With r²SCAN+D3(BJ)-ATM, we obtain for C3H7NO2S (P212121) (remark: doubtful) a hole mass (harmonic mean over directions) of 8.917 m_e. With DFT (PBEsol), we obtain for Zn₆GeO₈ (No. 225) a hole mass (harmonic mean over directions) of 0.832 m_e, a shear modulus (Hill average) of 61.73 GPa, a Young's modulus (Hill average) of 164.7 GPa, an elastic constant C11 of 227.9 GPa, an elastic constant C12 of 133.9 GPa and an elastic constant C44 of 74.06 GPa. Calculations on CsRbCu2BrCl3 (Cm) with PBEsol+D3(BJ) yield a hole mass (harmonic mean over directions) of 2.205 m_e. With DFT (PBEsol), we obtain for SrSnP2O8 (P-3) a hole mass (harmonic mean over directions) of 1.901 m_e, a shear modulus (Hill average) of 34.02 GPa, a Young's modulus (Hill average) of 83.78 GPa, an elastic constant C11 of 104.5 GPa, an elastic constant C12 of 15.91 GPa and an elastic constant C13 of 36.14 GPa.